| Formula | Symmetry | System | Functional | Softest optical mode frequency at q = 0 (negative if unstable) [cm-1] |
|---|---|---|---|---|
| Mg2Zn3S4Se | R3m, rhombohedral | at the lattice parameters of Mg2Cd3S4Se | HSE06 | 40.81 |